## La2O2Te [#139], (001)-plane biaxial strain: +4.5%
HSE06@PBE results
theoretical band gap: 2.9 eV

## MgZn2BN3 [#186]
HSE06 results
theoretical band gap: 1.9 eV